Calculated properties

r²SCAN+rVV10 gives Cs2YbIBrCl2 (I4mm) a Cs 5p electron count per atom (filled states) of 6.0, a centroid of the occupied Cs 5p PDOS (E_VBM = 0) of -10.55 eV, an Yb 5d electron count per atom (filled states) of 1.2, an Yb 4f electron count per atom (filled states) of 13.9, a centroid of the occupied Yb 4f PDOS (E_VBM = 0) of -0.07 eV and an I 5p electron count per atom (filled states) of 5.6.
r²SCAN+rVV10 gives TlCaVO4 (#11) a ΔE_hull of 55 meV atom⁻¹, a crystal binding energy relative to isolated atoms of 5.51 eV/atom, a density ρ of 5.03 g/cc and a SOC-corrected formation energy of -2.502 eV/atom.
r2SCAN gives Hf4Co3Ir (#166) a d ln μ/d ln V of the magnetic moment μ of 1.39 and an incompressibility K of 168 GPa.
r2SCAN gives Na3PO2S2 (Pbca) a zz component of the P electric-field-gradient tensor in its principal axis system of 2.75 ×10²¹ V/m² and a phosphorus electric field gradient (EFG) asymmetry parameter of 0.83.
r2SCAN gives NiAs-type chromium monoselenide a volume-normalised absorption cross-section of a small spherical particle in water over 400–700 nm of 22 μm²/μm³ and a volume-normalised absorption cross-section of a small spherical particle in water over 700–1350 nm of 17 μm²/μm³.
r²SCAN+rVV10 predicts that AgBi2US6 (R3) has a largest magnetic moment from the spin density integrated over an atomic sphere of 1.22 μ_B.
r²SCAN+rVV10 gives the RhTe2–monolayer SnS2 interface a work of adhesion W_adh for rigid separation of 0.259 J m-2, a vertical distance between the monolayer and the surface of 3.35 Å, a contact work function of 5.17 eV and an E_vac(with sheet) − E_vac(without sheet) of 0.0719 eV.
r2SCAN gives Sc7Mg2 (P-31m) a CIE 1976 lightness of 79, an a* coordinate in CIELAB color space of 0.00, a colour coordinate b* of 2 and a CIELAB chroma C* of 2.
HSE12s predicts that Ti2ReSe2Te4 (#156) has a highest spin moment of any atom of 0.964 μ_B.
r²SCAN+U+rVV10 predicts that V3OF11 (#2) has a paramagnetic Curie temperature θp of -16 K.
r2SCAN predicts that NdMnGe (#129) has a volume per atom of 21.7 Å³ per atom.
GW (G₀W₀@HSE06) gives ordered CdS0.25Se0.75 (#8) a calculated E_gap of 1.98 eV.
r²SCAN+rVV10 predicts that Au(111) on a MnP-structured PdSi(011) substrate has a work of separation of 2.42 J m-2, a work of adhesion (lesser of the work of separation and twice the metal surface energy) of 2.42 J m-2, a Young's contact angle of 12 deg and an interface distance d_int of 1.81 Å.
r²SCAN+rVV10 with HSE06 band edges predicts that As on Te's site in InTe (R3m) (site 3a at 0 0 0.49, in the growth that favours it most) has a formation energy with the Fermi level at midgap of 0.36 eV.
r²SCAN+U gives CoTiSbO6 (Cmm2) a volume per atom of 10.3 Å³ per atom.
r2SCAN gives Rb4BaGe3O9 (#5) a first-neighbor distance r(Ge–O) of 1.72 Å, a first-neighbor distance r(Ba–O) of 2.54 Å and a first-neighbor distance r(Rb–O) of 2.75 Å.
r2SCAN gives ThGa (Pnma) a density of states at the Fermi level of 0.72 per eV per atom.
r²SCAN + spin-orbit coupling gives Ag2CdO4 (I41/amd) (remark: The undoped crystal's own electrons and holes change the coefficient by 10 μV/K or more up to 10¹⁸ per cm³ at 600 K and up to 10²⁰ at 900 K, and the second set's often at heavier doping and lower temperature too. Those values, of which some even have their sign reversed, hang on the gap, and on giving electrons and holes the same relaxation time. r2SCAN usually makes a gap too narrow. HSE06 gives these bands a gap of 1.99 eV) an intrinsic Seebeck coefficient at 600 K of -264 μV K⁻¹ and an intrinsic Seebeck coefficient at 900 K of -204 μV K⁻¹.
r²SCAN+rVV10 predicts that Cs3Pb2PaSe6 (#12) has a first-neighbor distance r(Pa–Se) of 2.79 Å, a first-neighbor distance r(Pb–Se) of 3.07 Å and a first-neighbor distance r(Cs–Se) of 3.53 Å.
HSE06 predicts that RbCdVBr6 (#5) has a calculated E_gap of 2.75 eV.
r²SCAN + spin-orbit coupling predicts that AgSc(SeO4)2 (#148) has an Eg (r2SCAN+SOC) of 3.23 eV.
r²SCAN+rVV10 gives Cs3CaNp3S8 (R-3m) a transport spin polarisation of 100 %.
r²SCAN+rVV10 predicts that Sn(BF4)I (#12) has an electron effective mass along the c axis of 1.1 m0, an electron mass parallel to the b-axis of 1.2 m0 and a conduction-band effective mass along the bc-plane normal of 1.8 m0.
r2SCAN gives Sr5Rh2Ag (I4/mcm) an average partial charge on strontium by Bader partitioning of 1.14 e, an average partial charge on rhodium by Bader partitioning of -1.96 e and an average partial charge on silver by Bader partitioning of -1.76 e.
r²SCAN+rVV10 predicts that Hg3Tl6SeS2 (#12) has a N(EF) with SOC of 0.20 per eV per atom.
r2SCAN gives La3Ge3Si (#44) a CIE 1976 lightness of 71, an a* coordinate in CIELAB color space of 4, a colour coordinate b* of -1 and a CIELAB chroma C* of 4.
r2SCAN predicts that ErZrSb (I4/mmm) has a net moment of the non-4f electrons of 0.21 μB per formula unit, a μ₀M (excl. 4f moments) of 0.033 T and a percent spin polarization at the Fermi level excluding 4f moments of -16.
r2SCAN gives a (001)-oriented G-type lanthanum pyrosilicate surface (2 O termination above La and SiO) an E_surf of 1.41 J m-2.
r2SCAN predicts that Ba4OF6 (#186) has a zz component of the O electric-field-gradient tensor in its principal axis system of 0.91 ×10²¹ V/m², an oxygen electric field gradient (EFG) asymmetry parameter of 0.00, a magnitude of CQ(O) of 0.563 MHz and a highest zero-field quadrupole resonance frequency of the O nuclei of 0.169 MHz.
r²SCAN with HSE06 band edges predicts that a cadmium-on-selenium antisite defect (Cd_Se) in CdBeSe2 (#33) (4a (0.05, 0.6, 0.66)) has a zero-phonon line for hole capture in charge state +1 of 1.58 eV, a Franck–Condon shift for hole capture at charge +1 of 0.55 eV, a ⟨ħω⟩ (h⁺ capture, initial q = +1) of 36 meV, a classical energy barrier for hole capture by multiphonon emission at charge +1 of 0.48 eV, a photoluminescence peak energy for radiative recombination of a valence-band hole with the defect in charge state +1 of 1.03 eV and an emission linewidth at 300 K for hole capture by the +1 charge state of 0.43 eV.
r²SCAN + spin-orbit coupling predicts that free carriers (electrons) in Zn4B6O13 (#217) has a Seebeck coefficient α for a doping density of 1e+18/cm³ at 300 K of -434 μV K⁻¹, a Seebeck coefficient α for a doping density of 1e+19/cm³ at 300 K of -241 μV K⁻¹, a Seebeck coefficient α for a doping density of 1e+20/cm³ at 300 K of -86 μV K⁻¹ and a Seebeck coefficient α for a doping density of 1e+21/cm³ at 300 K of -20 μV K⁻¹.
r2SCAN predicts that hexagonal Y(OH)3 (P63/m) (remark: without LO-TO splitting) has a highest optical phonon frequency at Γ of 3798 cm⁻¹.